{"formula": "CaPd3B", "sg": "Cmcm", "xc": "r2SCAN", "field gradient Vzz (Ca) [×10²¹ V/m²]": 0.39, "field gradient's asymmetry (Ca)": 0.32, "quadrupole coupling size (Ca) [MHz]": 0.389, "highest NQR line (Ca) [MHz]": 0.082, "field gradient Vzz (B) [×10²¹ V/m²]": -0.54, "field gradient's asymmetry (B)": 0.21}
{"formula": "SrLaPt₈B₂ (strontium lanthanum platinum boride)", "sg": "P6/mmm", "xc": "r2SCAN", "field gradient Vzz (Sr) [×10²¹ V/m²]": 9.93, "field gradient's asymmetry (Sr)": 0.00, "quadrupole coupling size (Sr) [MHz]": 73.2, "highest NQR line (Sr) [MHz]": 12.2, "field gradient Vzz (La) [×10²¹ V/m²]": 16.5, "field gradient's asymmetry (La)": 0.00}
{"formula": "C2 Cs1 O6 Sr1", "sg": "C2/c", "xc": "r2SCAN", "field gradient Vzz (Cs) [×10²¹ V/m²]": 3.21, "field gradient's asymmetry (Cs)": 0.64, "quadrupole coupling size (Cs) [MHz]": 0.267, "highest NQR line (Cs) [MHz]": 0.055, "field gradient Vzz (Sr) [×10²¹ V/m²]": -2.99, "field gradient's asymmetry (Sr)": 0.35}
{"formula": "Pd8Au2Se", "sg": "Imm2", "xc": "r2SCAN", "field gradient Vzz (Se) [×10²¹ V/m²]": 3.22, "field gradient's asymmetry (Se)": 0.57}
{"formula": "Y-Bi compound Y₂Bi", "sg": "I4/mmm", "xc": "r2SCAN+rVV10", "field gradient Vzz (Bi) [×10²¹ V/m²]": 1.90, "field gradient's asymmetry (Bi)": 0.00, "quadrupole coupling size (Bi) [MHz]": 19.4, "highest NQR line (Bi) [MHz]": 3.23}
{"formula": "Br1 Cr2 I1 S2", "sg": "Pmm2", "xc": "r2SCAN+rVV10", "field gradient Vzz (I) [×10²¹ V/m²]": -34.0, "field gradient's asymmetry (I)": 0.06, "quadrupole coupling size (I) [MHz]": 565, "highest NQR line (I) [MHz]": 169, "field gradient Vzz (Br) [×10²¹ V/m²]": -21.6, "field gradient's asymmetry (Br)": 0.17}
{"formula": "RbCdRhBr₆ (rubidium cadmium rhodium bromide)", "sg": "P312", "xc": "r2SCAN+rVV10", "field gradient Vzz (Rb) [×10²¹ V/m²]": -3.15, "field gradient's asymmetry (Rb)": 0.00, "quadrupole coupling size (Rb) [MHz]": 10.2, "highest NQR line (Rb) [MHz]": 5.09, "field gradient Vzz (Cd) [×10²¹ V/m²]": 2.56, "field gradient's asymmetry (Cd)": 0.00}
{"formula": "RbYZnBr6", "sg": "P312", "xc": "r2SCAN+rVV10", "field gradient Vzz (Rb) [×10²¹ V/m²]": -1.94, "field gradient's asymmetry (Rb)": 0.00, "quadrupole coupling size (Rb) [MHz]": 6.28, "highest NQR line (Rb) [MHz]": 3.14, "field gradient Vzz (Y) [×10²¹ V/m²]": 0.93, "field gradient's asymmetry (Y)": 0.00}
{"formula": "La₂Ir₄ZnSb₃ (lanthanum iridium zinc antimonide)", "sg": "P4̄m2", "xc": "r2SCAN", "field gradient Vzz (La) [×10²¹ V/m²]": 4.96, "field gradient's asymmetry (La)": 0.00, "quadrupole coupling size (La) [MHz]": 24.7, "highest NQR line (La) [MHz]": 5.29, "field gradient Vzz (Zn) [×10²¹ V/m²]": -0.30, "field gradient's asymmetry (Zn)": 0.00}
{"formula": "Ag1 Ga1 O8 S2", "sg": "C2/m", "xc": "r2SCAN", "field gradient Vzz (Ag) [×10²¹ V/m²]": -5.42, "field gradient's asymmetry (Ag)": 0.67, "field gradient Vzz (Ga) [×10²¹ V/m²]": 1.63, "field gradient's asymmetry (Ga)": 0.94, "quadrupole coupling size (Ga) [MHz]": 6.74, "highest NQR line (Ga) [MHz]": 3.83}
{"formula": "Fe-Co-Pd compound FeCo₂Pd₆", "sg": "C2/m", "xc": "r2SCAN", "field gradient Vzz (Fe) [×10²¹ V/m²]": -1.79, "field gradient's asymmetry (Fe)": 0.31, "field gradient Vzz (Co) [×10²¹ V/m²]": 2.08, "field gradient's asymmetry (Co)": 0.28, "quadrupole coupling size (Co) [MHz]": 21.2, "highest NQR line (Co) [MHz]": 4.50}
{"formula": "potarite (PdHg)", "sg": "P4/mmm", "xc": "r2SCAN", "field gradient Vzz (Pd) [×10²¹ V/m²]": 3.05, "field gradient's asymmetry (Pd)": 0.00, "quadrupole coupling size (Pd) [MHz]": 48.7, "highest NQR line (Pd) [MHz]": 14.6}
{"formula": "Sr-Ag-In compound Sr₃Ag₂In₃", "sg": "Cmcm", "xc": "r2SCAN", "field gradient Vzz (Ag) [×10²¹ V/m²]": 7.15, "field gradient's asymmetry (Ag)": 0.22}
{"formula": "RbTlI₂ (rubidium thallium iodide)", "sg": "P4/mmm", "xc": "r2SCAN+rVV10", "field gradient Vzz (I) [×10²¹ V/m²]": -8.45, "field gradient's asymmetry (I)": 0.86, "quadrupole coupling size (I) [MHz]": 141, "highest NQR line (I) [MHz]": 38.0}
{"formula": "Sc₆Mg₂N (scandium magnesium nitride)", "sg": "Fm3̄m", "xc": "r2SCAN", "field gradient Vzz (Sc) [×10²¹ V/m²]": -3.02, "field gradient's asymmetry (Sc)": 0.00, "quadrupole coupling size (Sc) [MHz]": 16.1, "highest NQR line (Sc) [MHz]": 3.44, "field gradient Vzz (Mg) [×10²¹ V/m²]": 0.00, "field gradient Vzz (N) [×10²¹ V/m²]": 0.00}
{"formula": "Cs₂PbTa₆Cl₁₈ (cesium lead tantalum chloride)", "sg": "R3̄", "xc": "r2SCAN", "field gradient Vzz (Ta) [×10²¹ V/m²]": -19.2, "field gradient's asymmetry (Ta)": 0.01, "quadrupole coupling size (Ta) [MHz]": 1475, "highest NQR line (Ta) [MHz]": 316}
{"formula": "Ca₂AlCrO₅ (calcium aluminum chromium oxide)", "sg": "Ima2", "xc": "r2SCAN+U", "field gradient Vzz (Ca) [×10²¹ V/m²]": 2.47, "field gradient's asymmetry (Ca)": 0.92, "quadrupole coupling size (Ca) [MHz]": 2.44, "highest NQR line (Ca) [MHz]": 0.475, "field gradient Vzz (Al) [×10²¹ V/m²]": -2.41, "field gradient's asymmetry (Al)": 0.10}
{"formula": "YPd₆Ge₄ (yttrium palladium germanide)", "sg": "P6̄m2", "xc": "r2SCAN", "field gradient Vzz (Y) [×10²¹ V/m²]": -4.34, "field gradient's asymmetry (Y)": 0.00}
{"formula": "Cs₂VSe₃ (cesium vanadium selenide)", "sg": "Cmcm", "xc": "r2SCAN+rVV10", "field gradient Vzz (Cs) [×10²¹ V/m²]": -6.25, "field gradient's asymmetry (Cs)": 0.93, "quadrupole coupling size (Cs) [MHz]": 0.518, "highest NQR line (Cs) [MHz]": 0.101, "field gradient Vzz (V) [×10²¹ V/m²]": 8.17, "field gradient's asymmetry (V)": 0.01}
{"formula": "F6 P1 Tl1", "sg": "R3̄m", "xc": "r2SCAN", "field gradient Vzz (Tl) [×10²¹ V/m²]": 3.32, "field gradient's asymmetry (Tl)": 0.00, "field gradient Vzz (P) [×10²¹ V/m²]": -0.056, "field gradient's asymmetry (P)": 0.00, "field gradient Vzz (F) [×10²¹ V/m²]": 18.7, "field gradient's asymmetry (F)": 0.07}
{"formula": "ZrRu₃B (zirconium ruthenium boride)", "sg": "Pm3̄m", "xc": "r2SCAN", "field gradient Vzz (Zr) [×10²¹ V/m²]": 0.00, "field gradient Vzz (Ru) [×10²¹ V/m²]": -9.37, "field gradient's asymmetry (Ru)": 0.00, "quadrupole coupling size (Ru) [MHz]": 104, "highest NQR line (Ru) [MHz]": 31.3, "field gradient Vzz (B) [×10²¹ V/m²]": 0.00}
{"formula": "Sc₂Zr₄Ga₃C₃ (scandium zirconium gallium carbide)", "sg": "C2/c", "xc": "r2SCAN", "field gradient Vzz (Sc) [×10²¹ V/m²]": 2.66, "field gradient's asymmetry (Sc)": 0.01, "quadrupole coupling size (Sc) [MHz]": 14.2, "highest NQR line (Sc) [MHz]": 3.03}
{"formula": "YPtCrO₆ (yttrium platinum chromium oxide)", "sg": "P3̄1c", "xc": "r2SCAN", "field gradient Vzz (Y) [×10²¹ V/m²]": -3.18, "field gradient's asymmetry (Y)": 0.66, "field gradient Vzz (Cr) [×10²¹ V/m²]": 4.07, "field gradient's asymmetry (Cr)": 0.47, "quadrupole coupling size (Cr) [MHz]": 14.8, "highest NQR line (Cr) [MHz]": 7.65}
{"formula": "Ti2TaAuC", "sg": "P4/mmm", "xc": "r2SCAN", "field gradient Vzz (Ti) [×10²¹ V/m²]": -11.1, "field gradient's asymmetry (Ti)": 0.22, "quadrupole coupling size (Ti) [MHz]": 66.6, "highest NQR line (Ti) [MHz]": 14.2, "field gradient Vzz (Ta) [×10²¹ V/m²]": -53.5, "field gradient's asymmetry (Ta)": 0.00}
{"formula": "YAgNiF₆ (yttrium silver nickel fluoride)", "sg": "P3̄1c", "xc": "r2SCAN+U", "field gradient Vzz (Ag) [×10²¹ V/m²]": 1.55, "field gradient's asymmetry (Ag)": 0.00, "field gradient Vzz (Y) [×10²¹ V/m²]": 8.70, "field gradient's asymmetry (Y)": 0.00, "field gradient Vzz (Ni) [×10²¹ V/m²]": 0.21, "field gradient's asymmetry (Ni)": 0.00}
{"formula": "USc₂NbC₄ (uranium scandium niobium carbide)", "sg": "P2/m", "xc": "r2SCAN", "field gradient Vzz (Nb) [×10²¹ V/m²]": -6.70, "field gradient's asymmetry (Nb)": 0.29, "quadrupole coupling size (Nb) [MHz]": 51.8, "highest NQR line (Nb) [MHz]": 8.58}
{"formula": "ordered Sc₃Ga₀.₂₅Al₀.₇₅", "sg": "P4/mmm", "xc": "r2SCAN", "field gradient Vzz (Ga) [×10²¹ V/m²]": 0.22, "field gradient's asymmetry (Ga)": 0.00, "quadrupole coupling size (Ga) [MHz]": 0.919, "highest NQR line (Ga) [MHz]": 0.460}
{"formula": "Ag2 Ge1 S4 Sb1", "sg": "Pmn2₁", "xc": "r2SCAN", "field gradient Vzz (Sb) [×10²¹ V/m²]": -43.2, "field gradient's asymmetry (Sb)": 0.43, "quadrupole coupling size (Sb) [MHz]": 568, "highest NQR line (Sb) [MHz]": 165}
{"formula": "LaMg6Sn6", "sg": "Immm", "xc": "r2SCAN", "field gradient Vzz (La) [×10²¹ V/m²]": -5.23, "field gradient's asymmetry (La)": 0.07, "quadrupole coupling size (La) [MHz]": 26.1, "highest NQR line (La) [MHz]": 5.58}
{"formula": "Ra₂AmWO₆ (radium americium tungsten oxide)", "sg": "Fm3̄m", "xc": "r2SCAN+U", "field gradient Vzz (Ra) [×10²¹ V/m²]": -0.07, "field gradient's asymmetry (Ra)": 0.00, "field gradient Vzz (W) [×10²¹ V/m²]": -0.22, "field gradient's asymmetry (W)": 0.00, "field gradient Vzz (O) [×10²¹ V/m²]": 0.52, "field gradient's asymmetry (O)": 0.02}
{"formula": "FeVO₄ (iron vanadium oxide)", "sg": "Pnc2", "xc": "r2SCAN+U", "field gradient Vzz (Fe) [×10²¹ V/m²]": -2.31, "field gradient's asymmetry (Fe)": 0.11, "field gradient Vzz (V) [×10²¹ V/m²]": -6.29, "field gradient's asymmetry (V)": 0.91, "quadrupole coupling size (V) [MHz]": 7.90, "highest NQR line (V) [MHz]": 1.54}
{"formula": "C₆H₂Cl₃OTl", "sg": "C2/c", "xc": "r2SCAN+rVV10", "field gradient Vzz (Tl) [×10²¹ V/m²]": 10.4, "field gradient's asymmetry (Tl)": 0.55, "field gradient Vzz (O) [×10²¹ V/m²]": 13.6, "field gradient's asymmetry (O)": 0.67, "quadrupole coupling size (O) [MHz]": 8.43, "highest NQR line (O) [MHz]": 2.36}